Y₃AlO₆ (Cmc2₁, orthorhombic), Mg substituting for Y, 8b (0.19, 0.39, 0.04)
functional: HSE
transition level above valence band (+1/-1): 1.22 eV
transition level below conduction band (+1/-1): 4.85 eV

BaAl₄O₇ (Pmn2₁, orthorhombic), Al-site vacancy, 4b (0.25, 0.18, 0.47)
functional: r2SCAN with HSE06 band edges
remark: further charges may be stable
transition level above valence band (-1/-3): 2.87 eV
transition level below conduction band (-1/-3): 3.18 eV

lithium hexafluorotantalate (R-3, rhombohedral), S substituting for F
functional: DD-RSH-CAM
remark: further charges may be stable
transition level above valence band (+3/+1): 6.54 eV
transition level below conduction band (+3/+1): 6.49 eV
transition level above valence band (+1/0): 7.01 eV
transition level below conduction band (+1/0): 6.01 eV
transition level above valence band (0/-1): 8.74 eV
transition level below conduction band (0/-1): 4.29 eV

diamond-cubic Ge (Fd-3m), Si on Ge's site next to interstitial F
functional: HSE
transition level above valence band (+1/-1): 0.16 eV
transition level below conduction band (+1/-1): 0.59 eV

Ba₂TiS₄ (Pnma, orthorhombic), Nb substituting for Ti
functional: DD-RSH-CAM
remark: further charges may be stable
transition level above valence band (+1/0): 2.63 eV
transition level below conduction band (+1/0): 0.95 eV
transition level above valence band (0/-1): 3.29 eV
transition level below conduction band (0/-1): 0.29 eV

ordered CaSe₀.₂S₀.₈ (C2/m, monoclinic), N substituting for S, on the 4i (0.2, 0, 0.3) site
functional: HSE
transition level above valence band (+2/0): 0.65 eV
transition level below conduction band (+2/0): 2.58 eV
transition level above valence band (0/-1): 1.22 eV
transition level below conduction band (0/-1): 2.01 eV

Ba₂CaPd₃O₆ (Fmmm, orthorhombic), interstitial H atom
functional: r2SCAN with HSE06 band edges
remark: further charges may be stable
transition level above valence band (+1/0): 1.78 eV
transition level below conduction band (+1/0): 1.28 eV
transition level above valence band (0/-1): 2.47 eV
transition level below conduction band (0/-1): 0.59 eV

In4As3P (Pmm2), C on P's site
functional: HSE
transition level above valence band (0/-1): 0.02 eV
transition level below conduction band (0/-1): 0.62 eV